DFT results

Hf2S3 (R3m) was studied in DFT-r2SCAN, where its unit cell volume (hexagonal axes, Z = 3) equals 310.7 Å³.

Sr2PdO3 (Immm) was studied in DFT-PBE, where its unit cell volume equals 186.3 Å³ and its number of formula units Z equals 2.

CaRu2Ge2 (I4/mmm) was studied in DFT (LDA), where its volume of the conventional unit cell equals 172.5 Å³ and its number of atoms in the cell equals 10.

Within DFT-r2SCAN, ordered BaGe0.5Si1.5 (Pnma) is found to have a cell volume V of 713.8 Å³ and a number of atoms in the cell of 24.

L12 PdNi3 (Pm-3m) was studied in DFT-PBE, where its unit cell volume (Z = 1) equals 48.39 Å³.

Cs2MgC2O6 (R-3m) was studied in MACE-MPA-0 (machine-learned potential), where its unit cell volume (hexagonal axes) equals 549.3 Å³, its number of atoms in the cell equals 33 and its volume per atom equals 16.65 Å³.

Within SOGGA, RuPtP (F-43m) is found to have a volume of the unit cell (Z = 4) of 169.1 Å³.

Within DFT-r2SCAN, Sr4Nb5O15 (C2/m) is found to have a unit cell volume of 642.7 Å³ and a number of formula units Z of 2.